First-principles data

## cubic Ca1 In1 Mg1 Sc1 in No. 216
r2SCAN results
remark: metallic, and in good metals electrons carry most of the heat
κe (Wiedemann–Franz, 300 K): 28 W/mK
B/G ratio: 1.58
longitudinal sound velocity vL: 4.87 km/s
transverse sound velocity: 2.85 km/s
mean sound speed: 3.16 km/s
θ_Debye: 321 K
κ_min: 0.68 W/mK

## tetragonal Ga5 Pd1 Sc1 in No. 123
r2SCAN results
remark: metallic, and in good metals electrons carry most of the heat
κe (Wiedemann–Franz, 300 K): 44 W/mK
B/G ratio: 2.38
longitudinal sound velocity vL: 4.58 km/s
transverse sound velocity: 2.38 km/s
mean sound speed: 2.66 km/s
θ_Debye: 307 K
κ_min: 0.78 W/mK